Simulation summary

Calculations on Al<sub>16</sub>Fe<sub>7</sub>Ti<sub>6</sub> (space group Fm-3m) with r²SCAN yield a total magnetic moment per formula unit of 3.35 μB.
Calculations on HfZrIr2Co2In2 (space group P-4m2) with PBEsol+SOC (remark: another spin order may be lower) yield a total magnetic moment per formula unit of 2.01 μB.